First-principles data

- Ba2PCl (R-3m): r²SCAN+rVV10 volume of the unit cell (hexagonal axes, Z = 3) 417.5 Å³, volume per atom 34.79 Å³